* GeAsSe [Pnna]: HSE06+D3 cell volume (24 atoms) 576.7 Å³
* CsZn2HP2O8 [Cmce]: r²SCAN cell volume 817.6 Å³, number of atoms in the cell 56
* CaPtP [P213]: r²SCAN cell volume (12 atoms) 241.3 Å³
* yttrium dodecaboride (YB12) [Fm-3m]: r²SCAN cell volume (Z = 4) 420.2 Å³, volume per atom 8.080 Å³
* Zr2AsN [P4/mmm]: PET-OMat-S (machine-learned potential) cell volume (4 atoms) 66.45 Å³
* YScCuNi [F-43m]: SevenNet-l3i5 (machine-learned potential) cell volume 292.1 Å³, number of atoms in the cell 16, volume per atom 18.25 Å³
* Co2BeB2 [Immm]: PBE cell volume (10 atoms) 75.80 Å³
* CaMnO(SeO3) [P21/c]: r2SCAN+U cell volume 397.9 Å³, number of atoms in the cell 28, volume per atom 14.21 Å³